Compound & Symmetry & Functional & Result \\
\hline
orthorhombic La₂SbTe & Pmmn & r²SCAN+rVV10 & energy above hull 0.0 meV/atom; cohesive energy 5.16 eV/atom; states at Fermi level 0.45 per eV per atom; unenhanced Sommerfeld coefficient 4.20 mJ/(mol K²); density 6.38 g/cm³; formation energy with spin-orbit coupling -1.720 eV/atom \\
orthorhombic Ni₃Rh₂ & Immm & r2SCAN meta-GGA & energy above hull 18 meV/atom; cohesive energy 4.95 eV/atom; states at Fermi level 0.95 per eV per atom; unenhanced Sommerfeld coefficient 11.25 mJ/(mol K²); density 10.49 g/cm³ \\
trigonal TaNb₂Te₂Se₄ & P3m1 & r²SCAN+rVV10 & energy above hull 61 meV/atom; cohesive energy 4.97 eV/atom; states at Fermi level 0.43 per eV per atom; unenhanced Sommerfeld coefficient 9.09 mJ/(mol K²); density 6.96 g/cm³; formation energy with spin-orbit coupling -0.778 eV/atom \\
tetragonal ordered Sc₂Mg₀.₅Zn₂.₅ & P4/mmm & r2SCAN meta-GGA & energy above hull 31 meV/atom; cohesive energy 2.86 eV/atom; states at Fermi level 0.65 per eV per atom; unenhanced Sommerfeld coefficient 7.70 mJ/(mol K²); density 4.83 g/cm³ \\
hexagonal Sc₆CuP₂ & P6̄2m & r2SCAN meta-GGA & energy above hull 59 meV/atom; cohesive energy 4.67 eV/atom; states at Fermi level 0.55 per eV per atom; unenhanced Sommerfeld coefficient 11.61 mJ/(mol K²); density 3.80 g/cm³ \\
hexagonal Y₃Mg₃AgAl₂ & P6̄2m & r2SCAN meta-GGA & energy above hull 0.0 meV/atom; cohesive energy 3.43 eV/atom; states at Fermi level 0.42 per eV per atom; unenhanced Sommerfeld coefficient 9.00 mJ/(mol K²); density 3.93 g/cm³ \\
CsZn3F9 & P6/mmm & r2SCAN meta-GGA & energy above hull 21 meV/atom; cohesive energy 3.30 eV/atom; states at Fermi level 0.36 per eV per atom; unenhanced Sommerfeld coefficient 11.2 mJ/(mol K²); density 4.53 g/cm³ \\
rhombohedral MgNiTi(PO₄)₃ & R3c & r²SCAN+U & energy above hull 67 meV/atom; states at Fermi level 0.09 per eV per atom; unenhanced Sommerfeld coefficient 4.0 mJ/(mol K²); density 3.24 g/cm³ \\